SrAg2SiS4 [I222], Ag vacancy, in the growth that favours it most by r2SCAN with HSE06 band edges (remark: Its formation energy is below zero at every Fermi level, so either the crystal takes up this defect in bulk, or a competing phase that would limit it isn't listed) -> E_form (E_F at midgap) -0.92 eV
SnBeAg2Se4 [I-42m], Sr replacing Ag (Sr_{Ag}), at the chemical potential limit most favorable to the defect by r2SCAN+rVV10 with HSE06 band edges (remark: further charges may be stable) -> E_form (E_F at midgap) 1.37 eV
Sn2Cd2SbP3 [C2], In replacing Cd (In_{Cd}), at the chemical potential limit most favorable to the defect by r2SCAN+rVV10 with HSE06 band edges -> E_form (E_F at midgap) 0.08 eV
CaSrNF [R3m], H interstitial (H_{i}), at the chemical potential limit most favorable to the defect by r2SCAN with HSE06 band edges (remark: further charges may be stable) -> E_form (E_F at midgap) 0.24 eV
KSi2P3 [C2/c], Al replacing Si (Al_{Si}), Wyckoff site 8f, x = 0.25, y = 0.19, z = 0.75, optimal growth conditions for forming this defect by r2SCAN with HSE06 band edges -> E_form (E_F at midgap) 0.53 eV
GeSb2Te4 [R3m], Te on the Ge site (Te_{Ge}), at the chemical potential limit most favorable to the defect by r2SCAN+rVV10 with HSE06 band edges (remark: further charges may be stable) -> E_form (E_F at midgap) 1.26 eV
ZnBa2Si2O7 [C2/c], Al replacing Zn (Al_{Zn}), at the chemical potential limit most favorable to the defect by r2SCAN with HSE06 band edges (remark: further charges may be stable) -> E_form (E_F at midgap) -0.75 eV
4H-ZnS, Cu replacing Zn (Cu_{Zn}), 2b position, (x, y, z) = (1/3, 2/3, 0.25), growth chemical potentials giving the defect its lowest E_form by r2SCAN with HSE06 band edges (remark: further charges may be stable) -> E_form (E_F at midgap) 0.05 eV
Cu3PSe2S2 [Pmn21], Ni replacing Cu (Ni_{Cu}), Wyckoff position 4b at (0.25, 0.34, 0.46), most favourable chemical potential limit for the defect by r2SCAN with HSE06 band edges -> E_form (E_F at midgap) 0.71 eV
Li8N2Te [I41md], Eu replacing Li (Eu_{Li}), Wyckoff position 8b at (0, 0.15, 0.18), most favourable chemical potential limit for the defect by r2SCAN with HSE06 band edges -> E_form (E_F at midgap) 1.53 eV
SnTa2O6 [C2/c], O vacancy, site 8f at 0.07 0.08 0.59, in the growth that favours it most by r2SCAN with HSE06 band edges (remark: further charges may be stable) -> E_form (E_F at midgap) 1.96 eV
CdGa4As4S [R3m], Si on Ga's site, site 3a at 0 0 0.4, in the growth that favours it most by r2SCAN with HSE06 band edges -> E_form (E_F at midgap) 0.06 eV
HgBaSe2 [Pmc21], Eu replacing Hg (Eu_{Hg}), Wyckoff position 2b at (0.5, 0.14, 0.51), most favourable chemical potential limit for the defect by r2SCAN+rVV10 with HSE06 band edges -> E_form (E_F at midgap) 0.89 eV
Zr3Lu4O12 [P1], Zr on the Lu site (Zr_{Lu}), Wyckoff 1a (0.09, 0.55, 0.25), at the chemical potential limit that most favors the defect by r2SCAN with HSE06 band edges (remark: further charges may be stable) -> E_form (E_F at midgap) -1.50 eV
Ti3Zn2O8 [P4332], Al replacing Zn (Al_{Zn}), at the chemical potential limit most favorable to the defect by r2SCAN with HSE06 band edges (remark: further charges may be stable) -> E_form (E_F at midgap) -0.99 eV
Cd2TeSe [P-4m2], Te on the Cd site (Te_{Cd}), at the chemical potential limit most favorable to the defect by r2SCAN+rVV10 with HSE06 band edges (remark: further charges may be stable) -> E_form (E_F at midgap) 1.49 eV
Sn3TiO8 [Immm], O self-interstitial (O_{i}), at the chemical potential limit most favorable to the defect by r2SCAN with HSE06 band edges (remark: further charges may be stable) -> E_form (E_F at midgap) 3.33 eV
Ca4LaO(BO3)3 [Cm], Ca vacancy, site 4b at 0.13 0.32 0.34, in the growth that favours it most by r2SCAN with HSE06 band edges (remark: further charges may be stable) -> E_form (E_F at midgap) 0.56 eV
MoWS4 [Amm2], N replacing S (N_{S}), 4e (0.5, 0.12, 0.83), under optimal growth conditions for forming this defect by r2SCAN+rVV10 with HSE06 band edges -> E_form (E_F at midgap) 0.96 eV
Si2CN4 [Aea2], Si self-interstitial (Si_{i}), reservoirs: phases into which the host would decompose by r2SCAN with HSE06 band edges (remark: further charges may be stable) -> E_form (E_F at midgap) 6.60 eV
AgSnO5P [C2/c], Cr replacing Sn (Cr_{Sn}), reservoirs: phases into which the host would decompose by r2SCAN with HSE06 band edges (remark: further charges may be stable) -> E_form (E_F at midgap) 0.39 eV
Ga2AgAsSe2 [I-4m2], N replacing Se (N_{Se}), at the chemical potential limit most favorable to the defect by r2SCAN+rVV10 with HSE06 band edges -> E_form (E_F at midgap) 2.63 eV
AgYSe2 [P212121], N replacing Se (N_{Se}), Wyckoff 4a (0.23, 0.99, 0.53), at the chemical potential limit that most favors the defect by r2SCAN with HSE06 band edges -> E_form (E_F at midgap) 2.04 eV
orthorhombic SiP2 [Pbam], O replacing P (O_{P}), 4g site at (0.17, 0.3, 0), under growth conditions most favorable to the defect by r2SCAN+rVV10 with HSE06 band edges -> E_form (E_F at midgap) 2.46 eV
cubic Sc2O3 [Ia-3], Ru interstitial (Ru_{i}), at the chemical potential limit most favorable to the defect by r2SCAN with HSE06 band edges (remark: further charges may be stable) -> E_form (E_F at midgap) 3.68 eV
CuPt-ordered AlGaAs2, H interstitial (H_{i}), at the chemical potential limit most favorable to the defect by r2SCAN with HSE06 band edges -> E_form (E_F at midgap) 2.13 eV
hexagonal WSi2 [P6222], Ga replacing Si (Ga_{Si}), at the chemical potential limit most favorable to the defect by r2SCAN with HSE06 band edges (remark: Its formation energy is below zero at every Fermi level, so either the crystal takes up this defect in bulk, or a competing phase that would limit it isn't listed) -> E_form (E_F at midgap) -0.36 eV
RhSr2SbO6 [P21/c], F replacing O (F_{O}), 4e (0.19, 0.21, 0.46), under optimal growth conditions for forming this defect by r2SCAN with HSE06 band edges (remark: further charges may be stable) -> E_form (E_F at midgap) 1.17 eV
AlIn3N4 [Cm], Fe replacing In (Fe_{In}), 2a site (0, 0, 0), in equilibrium with the host's decomposition products by r2SCAN with HSE06 band edges -> E_form (E_F at midgap) 0.39 eV
MgCd4Se5 [I-4], Mg on Cd's site, in the growth that favours it most by r2SCAN+rVV10 with HSE06 band edges -> E_form (E_F at midgap) 0.02 eV
As2SeS2 [P21/c], Se on the S site (Se_{S}), 4e (0.06, 0.7, 0.6), under optimal growth conditions for forming this defect by r2SCAN+rVV10 with HSE06 band edges -> E_form (E_F at midgap) -0.02 eV
BaB2Se4 [Cccm], missing Se atom (V_{Se}), 8k site at (0.25, 0.25, 0.14), growth conditions most favorable to the defect by r2SCAN+rVV10 with HSE06 band edges (remark: further charges may be stable) -> E_form (E_F at midgap) 3.08 eV